First-principles data

1. β-Co: PBE unit cell volume (4 atoms) 43.58 Å³
2. InGaAl2Sb4 [P-42m]: LDA unit cell volume 234.7 Å³, number of formula units Z 1, volume per atom 29.34 Å³
3. hexagonal CdNa2Sn [P63/mmc, #194]: r2SCAN unit cell volume (8 atoms) 217.7 Å³, volume per atom 27.21 Å³
4. orthorhombic InLa2 [Cmmm, #65]: r2SCAN unit cell volume (12 atoms) 388.6 Å³, volume per atom 32.38 Å³
5. triclinic Cs2KO6Os [P1, #1]: r2SCAN unit cell volume (Z = 1) 243.2 Å³
6. monoclinic Si4TiZr3 [Pm, #6]: PBEsol unit cell volume 133.2 Å³, number of atoms in the cell 8, volume per atom 16.64 Å³
7. antifluorite Na2S [Fm-3m, #225]: optB88-vdW unit cell volume 276.5 Å³, number of atoms in the cell 12
8. rhombohedral C2NbTa [R-3m, #166]: PBEsol unit cell volume (hexagonal axes) 131.8 Å³, number of formula units Z 3
9. W2S3Se [Cm]: PET-OMAD-S+D3(BJ) (machine-learned potential) unit cell volume 204.7 Å³, number of formula units Z 2
10. cubic InSc3 [Pm-3m, #221]: HSEsol unit cell volume 90.80 Å³, number of formula units Z 1
11. hexagonal HfO6Zr5 [P-62m, #189]: MACE-MPA-0 (machine-learned potential) (remark: doubtful: it relaxed to a cell whose proportions differ from the given one's by over 8%) unit cell volume (12 atoms) 158.0 Å³
12. hexagonal LaPd5 [P6/mmm, #191]: r2SCAN unit cell volume 110.5 Å³, number of formula units Z 1
13. orthorhombic Bi2O7Sr2 [Imma, #74]: HISS unit cell volume (44 atoms) 646.1 Å³
14. Ca2Sn3O8 [C2/m]: r²SCAN+D3(BJ)-ATM unit cell volume 357.4 Å³, number of atoms in the cell 26, volume per atom 13.75 Å³
15. orthorhombic N3Nb2Zr [Amm2, #38]: PBEsol unit cell volume (12 atoms) 132.9 Å³
16. rhombohedral HfO12V4 [R-3, #148]: HSE06 unit cell volume (hexagonal axes, 102 atoms) 1660 Å³
17. CoTi2Si2 [C2/m]: PBEsol unit cell volume (Z = 4) 271.1 Å³, volume per atom 13.55 Å³
18. AgAlCr4S8 [F-43m]: HSE06 unit cell volume (56 atoms) 1028 Å³
19. Al4SnSiTe2 [I-4]: PET-OMat-S (machine-learned potential) unit cell volume 463.4 Å³, number of atoms in the cell 16, volume per atom 28.96 Å³
20. Mg2CdHgTe4 [Cm]: MACE-MPA-0 (machine-learned potential) unit cell volume 573.2 Å³, number of formula units Z 2, volume per atom 35.83 Å³
21. IrAsSe [P213]: r2SCAN unit cell volume 213.0 Å³, number of atoms in the cell 12, volume per atom 17.75 Å³
22. rhombohedral BiCl4O4Y3 [R3m, #160]: r²SCAN+rVV10 unit cell volume (hexagonal axes) 707.4 Å³, number of formula units Z 3
23. orthorhombic Hf2N3Nb [Immm, #71]: PBEsol unit cell volume (Z = 2) 132.7 Å³
24. cubic InLa2O6Sc [Fm-3m, #225]: r2SCAN unit cell volume 550.3 Å³, number of atoms in the cell 40